Within DFT (r2SCAN), substitutional La on the Hf site neighboring substitutional Ta on the Hf site (La_Hf–Ta_Hf) in ferroelectric orthorhombic hafnia (remark: the host may rearrange around La_Hf–Ta_Hf(+2); the host may rearrange around La_Hf(+1)) is found to have a complex binding energy for La_Hf^{+} + Ta_Hf^{+} → (La_Hf–Ta_Hf)^{2+} (positive means attraction) of 0.03 eV.